DFT results

crystal & symmetry & theory & real part of the dielectric function at 633 nm & optical dielectric constant (imaginary part, 633 nm) \\
\hline
Ir1 La1 Si2 & Cmcm, No. 63 & r²SCAN & 0.11 & 15 \\